First-principles data

tetragonal ScCo₄Ge₆ in I4̄2m
functional: r2SCAN meta-GGA
formation energy from the elements: -0.24 eV/atom

hexagonal In₂Se₂S in P6₁
functional: HSE06 hybrid DFT
formation energy from the elements: -0.66 eV/atom